MnFePtNi5 (space group Immm) by MACE-MPA-0 (machine-learned potential) → unit-cell volume 383.5 Å³, number of atoms in the cell 32
SnGe3O8 (space group Cmmm) by rigid-ion Morse (force field) → cell volume V 240.2 Å³, number of formula units Z 2, volume per atom 10.01 Å³
CsAuAgCl3 (space group Ama2, #40) by DFT-PBE → cell volume 838.7 Å³, number of formula units Z 4
zinc blende BeS by PET-OMAD-S (machine-learned potential) → unit cell volume 113.4 Å³, number of formula units Z 4